Formula & Symmetry & Case & Functional & Result \\
\hline
Ca2Ir5B4 & Fmmm & (001) surface, ending in half a plane of Ir over Ca & r²SCAN & outward relaxation of surface Ir atoms relative to the slab center -0.10 Å \\
TiRhSi (001) surface & Pnma, #62 & Rh termination above Si & r²SCAN & outward relaxation of surface Rh atoms relative to the slab center -0.19 Å \\
Co4Ga (101) surface & I4/m, #87 & a half layer of Ga termination above Co & r²SCAN & outward relaxation of surface Ga atoms relative to the slab center -0.08 Å \\
Co2C & Pnnm & (110) surface, ending in Co over Co and 2 C & r²SCAN & outward relaxation of surface Co atoms relative to the slab center 0.00 Å \\
LaRh2SnGe (101) surface & P4/nmm, #129 & La termination above RhSn & r²SCAN & outward relaxation of surface La atoms relative to the slab center -0.45 Å \\
K2PdAs2 & Cmcm & (100) surface, ending in As over K2Pd & r2SCAN+rVV10 & outward relaxation of surface As atoms relative to the slab center -0.10 Å \\
WMo2O6 (110) surface & P4_2/mnm, #136 & O termination above 2 O & r2SCAN+U & outward relaxation of surface O atoms relative to the slab center -0.13 Å \\
Mn2O(BO3) & P2_1/c, #14 & (11-1) surface plane, O termination above OB & r2SCAN+U & outward relaxation of surface O atoms relative to the slab center -0.06 Å \\